Computed values

| formula | symmetry | case | functional | result |
|---|---|---|---|---|
| boron nitride | P-6m2, #187 | -1.5% equibiaxial strain in (0001) | DFT (LDA) | E(ε) − E(0) 14.54 meV per atom; average in-plane stress (tensile positive) -19.13 GPa |
| TiGe | P63/mmc | - | PET-MAD-S 1.6 (machine-learned potential) | V/N 21.8 Å^3/atom |
| BaMnS3 | P6_3/mmc, #194 | - | DFT (r2SCAN) | net spin moment 0.00 μB per atom |
| InGa3S4 | P3m1, #156 | +2% equibiaxial strain in (0001), other strain components zero | vdW-DF-cx | electron band mass 0.18 m₀ |